Task: estimate the GGA-PBEsol result for 2H-silver aluminium oxide.
Answer: wavenumber of the lowest-lying optical phonon at the Brillouin zone centre (negative if imaginary) 48.60 cm⁻¹, directionally averaged lattice thermal conductivity κ_L at 300 K 41.92 W/(m·K), 300 K lattice thermal conductivity (LTC) transverse to the c axis 44.98 W/(m·K), lattice thermal conductivity κ_L along c at 300 K 35.78 W/(m·K) and isotopically pure lattice thermal conductivity κ_pure at 300 K, averaged over x, y and z 42.44 W/(m·K)

Task: estimate the CHGNet 0.3.0 (machine-learned potential) result for SnGeO4 (space group Cmmm) (+1.5% uniaxial strain along [100]).
Answer: wavenumber of the lowest-lying optical phonon at the Brillouin zone centre (negative if imaginary) 101.7 cm⁻¹